{"formula": "Ti3GaC", "sg": "Pm-3m, cubic", "xc": "PET-OMAD-S (machine-learned potential)", "cell volume V (5 atoms) [Å³]": 69.78}
{"formula": "Fe7Al", "sg": "Fm-3m, cubic", "xc": "optB86b-vdW", "cell volume V [Å³]": 369.4, "number of formula units Z": 4}
{"formula": "ordered Cd0.5Mg0.5Te", "sg": "Pmm2, orthorhombic", "xc": "r2SCAN+rVV10", "cell volume V [Å³]": 407.8, "number of atoms in the cell": 12, "volume per atom [Å³]": 33.98}
{"formula": "In2Sc4BN7", "sg": "Imm2, orthorhombic", "xc": "MACE-MPA-0 (machine-learned potential)", "cell volume V (28 atoms) [Å³]": 324.4, "volume per atom [Å³]": 11.59}
{"formula": "CaMgRh2Ge2", "sg": "P-3m1", "xc": "PBEsol", "cell volume V [Å³]": 106.8, "number of atoms in the cell": 6}
{"formula": "Be2CON2", "sg": "Pmn2_1, orthorhombic", "xc": "r2SCAN+rVV10", "cell volume V [Å³]": 517.0, "number of atoms in the cell": 72, "volume per atom [Å³]": 7.180}
{"formula": "YScS3", "sg": "Pnma, orthorhombic", "xc": "HSEsol", "cell volume V (20 atoms) [Å³]": 412.0}
{"formula": "ordered Sn0.25Ge0.25Si0.5", "sg": "P6_3mc, hexagonal", "xc": "r²SCAN", "cell volume V [Å³]": 193.4, "number of atoms in the cell": 8}
{"formula": "Bi2BeS4", "sg": "P2_1/c, monoclinic", "xc": "r²SCAN", "cell volume V (28 atoms) [Å³]": 680.1}
{"formula": "LiSbS2", "sg": "R-3m, rhombohedral", "xc": "rev-vdW-DF2", "cell volume V (hexagonal axes) [Å³]": 243.0, "number of atoms in the cell": 12, "volume per atom [Å³]": 20.25}
{"formula": "Pd4Sb4TeSe3", "sg": "R3, rhombohedral", "xc": "r²SCAN", "cell volume V (hexagonal axes) [Å³]": 804.8, "number of formula units Z": 3}
{"formula": "PbCdSeTe", "sg": "P3m1, trigonal", "xc": "PET-OMAD-S (machine-learned potential)", "cell volume V [Å³]": 141.8, "number of atoms in the cell": 4}